Calculated properties

r2SCAN gives PtRh3La4 in Pmm2, orthorhombic a nearest neighbours (Rh–Pt) of 2.93 Å, a nearest neighbours (La–Rh) of 2.95 Å and a nearest neighbours (La–Pt) of 2.98 Å.